Computed values

BiIn2Te3 (space group P-3m1, no. 164) by r²SCAN+rVV10 -> unit-cell volume (Z = 2) 380.0 Å³, volume per atom 31.67 Å³
Er3Mn3Co8B4 (space group P6/mmm, no. 191) by DFT-PBE -> unit-cell volume (Z = 1) 216.5 Å³
MgHfP2 (space group R-3m, no. 166) by PET-OMAD-S (machine-learned potential) -> unit-cell volume (hexagonal axes) 219.7 Å³, number of atoms in the cell 12, volume per atom 18.31 Å³
ordered Ge0.875Sn0.125 (space group P3m1, no. 156) by GFN1-xTB (tight binding) -> unit-cell volume 201.7 Å³, number of atoms in the cell 8
ordered TaW0.5Mo1.5 (space group Amm2, no. 38) by DFT-PBEsol -> unit-cell volume 192.7 Å³, number of atoms in the cell 12
isoferroplatinum (FePt3) by DFT (r2SCAN) (remark: not the ground state) -> unit-cell volume 58.90 Å³, number of atoms in the cell 4
In2NAs (space group Pmc21) by PET-OMat-S (machine-learned potential) -> unit-cell volume 176.0 Å³, number of formula units Z 2, volume per atom 22.00 Å³
NiWMoAl (space group F-43m) by EAM (force field) -> unit-cell volume (16 atoms) 247.2 Å³
D03 Fe3Ga by OFR2 -> unit-cell volume 185.0 Å³, number of formula units Z 4, volume per atom 11.56 Å³
ScAlSi (space group Cmcm, no. 63) by hybrid DFT (HSE06) -> unit-cell volume (Z = 4) 206.1 Å³
NiCo2PtAl2 (space group P-4m2, no. 115) by DFT-PBEsol -> unit-cell volume 181.5 Å³, number of formula units Z 2
Cu3Au-type Pt3Pb by hybrid DFT (HSE06) -> unit-cell volume 67.84 Å³, number of atoms in the cell 4, volume per atom 16.96 Å³
Ga4Al2P3Bi3 (space group P-4m2, no. 115) by SevenNet-0 (machine-learned potential) (remark: doubtful: it relaxed to a cell whose proportions differ from the given one's by over 8%) -> unit-cell volume (12 atoms) 317.8 Å³
NaLuO2 (space group R-3m) by r²SCAN+rVV10 -> unit-cell volume (hexagonal axes, Z = 3) 155.3 Å³, volume per atom 12.94 Å³
AlGaAs2 (space group P4/mmm) by DFT-PBE -> unit-cell volume 76.99 Å³, number of formula units Z 1, volume per atom 19.25 Å³
La2Te2S (space group R-3m, no. 166) by rVV10 -> unit-cell volume (hexagonal axes, 15 atoms) 536.4 Å³
NbAuAl (space group I4mm, no. 107) by WC -> unit-cell volume (6 atoms) 98.88 Å³, volume per atom 16.48 Å³
TlCl (space group Fm-3m, no. 225) by DFT-PBEsol -> unit-cell volume (8 atoms) 249.9 Å³, volume per atom 31.23 Å³
Pd2Fe7 (space group P-31m, no. 162) by PET-OMat-S (machine-learned potential) -> unit-cell volume 115.5 Å³, number of formula units Z 1
ZrAuZn2 (space group P4/mmm, no. 123) by OFR2 -> unit-cell volume 67.73 Å³, number of formula units Z 1
Al54AsN53 (space group R3, no. 146) by DFT (r2SCAN) -> unit-cell volume (hexagonal axes) 3425 Å³, number of atoms in the cell 324
CsCN3 (space group P-1, no. 2) by hybrid DFT (HSE06) -> unit-cell volume 403.2 Å³, number of formula units Z 4, volume per atom 20.16 Å³
Mg2TeO5 (space group C2/c) by hybrid DFT (HSE06) -> unit-cell volume 353.6 Å³, number of atoms in the cell 32
BaMgMoWO8 (space group I-4, no. 82) by DFT-PBEsol -> unit-cell volume (Z = 2) 329.1 Å³, volume per atom 13.71 Å³
NiCu3 (space group R-3m, no. 166) by MEAM (force field) -> unit-cell volume (hexagonal axes, 12 atoms) 138.8 Å³
SiO2 (space group C222_1, no. 20) by DFT (r2SCAN) -> unit-cell volume 357.4 Å³, number of formula units Z 8
Na2Ti6O13 (space group C2/m) by RPBE -> unit-cell volume 539.7 Å³, number of atoms in the cell 42
Pb2MoWO8 (space group I-4, no. 82) by DFT-PBEsol -> unit-cell volume (24 atoms) 354.1 Å³, volume per atom 14.76 Å³
K3TaTe4 (space group I-43m) by r²SCAN+rVV10 -> unit-cell volume 605.3 Å³, number of atoms in the cell 16
Cr8Co (space group I4/mmm, no. 139) by DFT-PBEsol -> unit-cell volume 199.4 Å³, number of atoms in the cell 18
NbIrSe4 (space group Pmn2_1, no. 31) by r²SCAN+rVV10 -> unit-cell volume (Z = 4) 524.4 Å³
Mo8Cr (space group I4/mmm, no. 139) by DFT (r2SCAN) -> unit-cell volume (Z = 2) 273.5 Å³, volume per atom 15.20 Å³